Within r²SCAN+rVV10 with HSE06 band edges, a N substitutional on Te in ordered CuAlTe1.5S0.5 (C2) (Wyck. 4c, x/a = 0.25, y/b = 0.72, z/c = 0.76) is found to have a transition level above valence band (0/-1) of 0.06 eV and a transition level below conduction band (0/-1) of 2.00 eV. A (11-1) slab of NiAs2 (nickel diarsenide) (C2/c) (spin polarization neglected) was studied in r2SCAN, where its surface energy equals 1.0 J/m2.